Computed values

1. Sc2MgO (R3m): DFT-r2SCAN log moment slope with log volume -0.91, hydrostatic bulk modulus 80.1 GPa
2. CrSi2Y (Cmcm): DFT-r2SCAN log moment slope with log volume 1.22, hydrostatic bulk modulus 96.0 GPa
3. Fe3TaTi2 (P4/mmm): DFT-r2SCAN log moment slope with log volume 4.06, hydrostatic bulk modulus 161 GPa
4. CoCrV2 (P4/mmm): DFT-r2SCAN log moment slope with log volume 4.64, hydrostatic bulk modulus 173 GPa
5. Ti5NbAl4 (P4/mmm): DFT-r2SCAN log moment slope with log volume 3.81, hydrostatic bulk modulus 114 GPa
6. FeIrO8Sr4 (Cmmm): r2SCAN+U log moment slope with log volume 0.03, hydrostatic bulk modulus 129 GPa
7. Co10FeMn4Si5 (R-3m): DFT-r2SCAN log moment slope with log volume 0.27, hydrostatic bulk modulus 236 GPa
8. CoNi (Pmma): DFT-r2SCAN log moment slope with log volume 0.45, hydrostatic bulk modulus 224 GPa
9. GeMnNb (Pnma): DFT-r2SCAN log moment slope with log volume 2.24, hydrostatic bulk modulus 140 GPa
10. CoGa2Zr (I4mm): DFT-r2SCAN log moment slope with log volume 26.7, hydrostatic bulk modulus 143 GPa
11. Ba2MnS4 (I4/mmm): r2SCAN+rVV10 log moment slope with log volume 0.76, hydrostatic bulk modulus 53.9 GPa
12. Co2MnV (P4/mmm): DFT-r2SCAN log moment slope with log volume 1.16, hydrostatic bulk modulus 158 GPa
13. TiNb3 (Fm-3m): DFT-r2SCAN log moment slope with log volume 4.93
14. Bi3Y4 (I-43d): r2SCAN+rVV10 log moment slope with log volume 0.62, hydrostatic bulk modulus 63.2 GPa
15. Mn2P3 (C2/m): DFT-r2SCAN log moment slope with log volume 2.36, hydrostatic bulk modulus 73.0 GPa
16. Mn3S8Zr3 (R-3m): DFT-r2SCAN log moment slope with log volume 0.46, hydrostatic bulk modulus 77.9 GPa
17. Fe3Ni2 (Immm): DFT-r2SCAN log moment slope with log volume 0.52
18. MnN2Sr2 (C2/m): DFT-r2SCAN log moment slope with log volume 1.01, hydrostatic bulk modulus 65.2 GPa
19. AlFe3Mn (P21/c): DFT-r2SCAN log moment slope with log volume 0.80, hydrostatic bulk modulus 124 GPa
20. Ti3Mn2Rh (P4/mmm): DFT-r2SCAN log moment slope with log volume 8.45, hydrostatic bulk modulus 163 GPa
21. Co9Nb2Ta (R-3m): DFT-r2SCAN log moment slope with log volume 1.50, hydrostatic bulk modulus 242 GPa
22. As3Ba7 (P63mc): r2SCAN+rVV10 log moment slope with log volume 0.28, hydrostatic bulk modulus 19.4 GPa
23. LaMnN2 (P1): DFT-r2SCAN log moment slope with log volume 0.74, hydrostatic bulk modulus 125 GPa
24. Ce5Fe2B6 (R-3m): DFT-r2SCAN log moment slope with log volume 3.31, hydrostatic bulk modulus 51.0 GPa